We ran r2SCAN+rVV10 on C8H10N4O4S (space group P-1) and found that its me* at 7° from a is 1.9 m0 and its electron effective mass me* (8° off the b-axis) is 7.3 m0.